Formula & Space group & System & Method & Remark & Result \\
\hline
zinc gallium sulfide & P-42m & V_Zn center & r2SCAN with HSE06 band edges & further charges may be stable & 300 K emission peak width (FWHM) for capture of a CBM electron by the -1 charge state 0.45 eV \\
CaMg2Ge2 & P4/nmm & - & r2SCAN meta-GGA & - & resistivity–mean free path product along the worst axis 282 ×10⁻¹⁶ Ω m² \\
K5AuAs2 & R-3m & - & r2SCAN meta-GGA & - & min. optical phonon freq. at Γ (imag. as negative) 48.30 cm⁻¹ \\
Li2In2SiS6 & Cc & - & r2SCAN+rVV10 & - & depth of the hole polaron level 1.30 eV; hole self-trapping energy 0.265 eV \\
C18H20N2NiO4 & P-1 & - & r2SCAN+rVV10 & - & rigidity modulus 5.0 GPa; Young modulus 13.3 GPa; Poisson coefficient 0.33; mass density 1.66 g/cm3; bulk modulus B 12.4 GPa; A^U 6.6 \\
Ba3Pd3Al & Cmcm & - & r2SCAN meta-GGA & - & Drude plasma energy ħΩ_p 2.15 eV; RMS Fermi velocity 2.85 ×10⁵ m/s; ρλ 34.0 ×10⁻¹⁶ Ω m²; ħω_p,min 1.36 eV; largest principal value of ωp 2.95 eV; resistivity × MFP along the best axis 20.5 ×10⁻¹⁶ Ω m² \\
BaMg2Au3 & Cmcm & - & r2SCAN meta-GGA & - & absorption cross section per unit volume of a small sphere in water from 400 to 700 nm 26 μm²/μm³; absorption cross section per unit volume of a small sphere in water from 700 to 1350 nm 4.8 μm²/μm³ \\
CuGeS3 & P21/m & T/K = 600 & r2SCAN+rVV10 & metallic, and in good metals electrons carry most of the heat; the lattice part leaves out scattering by electrons, so may be too high & a-axis lattice thermal conductivity of a single 100 nm grain 1.8 W/m·K; grain-interior phonon thermal conductivity parallel to b at 100 nm grain size 4.9 W/m·K; intragranular κ_lat along the c axis (grain size 100 nm) 0.35 W/m·K \\
ordered KTe0.5S1.5 & P21/c & T/K = 300 & r2SCAN+rVV10 & - & cubic force at classical thermal amplitudes (% of harmonic) 24; 100 × τ_4ph⁻¹/τ_total⁻¹ for heat-carrying modes 12; percentage contribution of tunneling to thermal conductivity 24 \\
BaNiSc2S4 & Cmcm & - & r2SCAN meta-GGA & - & second-order elastic constant C44 39.4 GPa; second-order elastic constant C55 39.8 GPa; second-order elastic constant C66 49.5 GPa \\
Ti2Cu & Fmmm & - & r2SCAN meta-GGA & - & V/N 15.2 Å3/atom \\
NiRh3Zn4 & P4/mmm & - & r2SCAN meta-GGA & - & orbital-resolved DOS at EF for Ni 3d (eV⁻¹ per Ni atom) 0.55; orbital-resolved DOS at EF for Rh 4d (eV⁻¹ per Rh atom) 0.65; orbital-resolved DOS at EF for Zn 3d (eV⁻¹ per Zn atom) 0.018 \\
BaEr2Si3O10 & P21/m & - & r2SCAN shifted to the HSE06 gap & - & RI at 589 nm (along b) 1.72; refractive index at 589 nm at 43° to the c axis 1.73; n(589 nm) at 26° from the a axis 1.74 \\
Am2Ti2O7 & Cmc21 & - & r2SCAN meta-GGA & - & avg. Bader charge (Am) 2.13 e; avg. Bader charge (Ti) 2.30 e; avg. Bader charge (O) -1.27 e \\
(010)-oriented Hf2CuSi4 surface & Cmcm & Si termination above Hf & r2SCAN meta-GGA & - & mean tensile surface stress (τ11 + τ22)/2 0.6 N/m \\
(100)-oriented MgNiSi surface & P4/nmm & thickness t = 5.8 Å & WC & - & E_vac − EF 4.17 eV \\
(20-21)-oriented Rb2LiMnH6 surface & P-3m1 & - & r2SCAN meta-GGA & may be polar & surface energy σ 0.40 J/m^2 \\
Zr2Ni12P7 & P-6 & - & r2SCAN meta-GGA & - & absorption cross section per unit volume of a small sphere in water from 400 to 700 nm 15 μm²/μm³; absorption cross section per unit volume of a small sphere in water from 700 to 1350 nm 5.8 μm²/μm³ \\
ordered Hf0.5Zr0.5Ni2Al & P-6m2 & - & HSE06 hybrid DFT & without LO-TO splitting & maximum zone-center phonon frequency (no LO-TO splitting) 359 cm⁻¹ \\
tetragonal rutile stannic oxide & - & V_O-V_Sn & PBE0 & v_O–v_Sn can rearrange into a lower defect & trap level Et − Ev (−1/−2) 2.32 eV \\
Co3Rh2 & C2/m & - & r2SCAN meta-GGA & - & principal component of the electric field gradient at the rhodium site -1.56 ×10²¹ V/m²; quadrupole asymmetry parameter for rhodium 0.06 \\
Cr(110)/CdF2(110) & - & - & r2SCAN+rVV10 & this method failed a lab check: a work of adhesion's change between two substrates & W_sep 2.20 J/m^2; min(W_sep, 2γ_metal) 2.20 J/m^2; equilibrium wetting angle θeq 107 degrees \\
Co2VSi3 & P-4m2 & - & HSE06 hybrid DFT & - & V/N 12.7 Å3/atom \\
MgAuF6 & R-3 & - & r2SCAN shifted to the HSE06 gap & - & refractive index for 589 nm light polarised normal to the c axis 1.79; refractive index along the c axis at 589 nm 1.84 \\
Pd2Pt5Al & I4/mmm & - & r2SCAN meta-GGA & - & density of states at the Fermi energy including spin-orbit interaction 0.88 per eV per atom \\
(001)-oriented Sn2(BF4)F3 surface & Pnma & Sn termination above F, from the bulk band edges & HSE06 hybrid DFT & - & surface electron affinity (EA) 1.77 eV \\
BaCa3Te4 & P63/mmc & - & r2SCAN+rVV10 & - & bulk modulus divided by modulus of rigidity 1.63; longitudinal speed of sound 3.90 km/s; vt 2.26 km/s; average elastic wave velocity vm 2.51 km/s; Debye temp. 230 K; glass limit of κ_lat 0.44 W/m·K \\
Os3Ta/a-Al2O3 stack & - & - & r2SCAN with HSE06 band edges & a learned potential made the glass; doubtful & barrier height ΦBp 3.89 eV \\
Ni8SiP2 & Immm & - & r2SCAN meta-GGA & - & bulk modulus B 215 GPa \\
AgGa4Al7 & P-3m1 & - & r2SCAN meta-GGA & - & occupation n_4d per Ag atom 9.8; Ag 4d-band center vs. EF (occupied states) -5.78 eV; occupation n_4s per Ga atom 1.2; Ga 4s-band center vs. EF (occupied states) -5.58 eV; occupation n_4p per Ga atom 2.0; Ga 4p-band center vs. EF (occupied states) -4.58 eV \\
TiW & Amm2 & - & PBEsol + spin-orbit coupling & - & plasma frequency along the a axis 3.5 eV; ωp (E ∥ b) 5.0 eV; ħω_p,c 3.9 eV \\
trimagnesium diphosphide & P-3m1 & - & r2SCAN meta-GGA & - & electron effective mass 0.35 m0 \\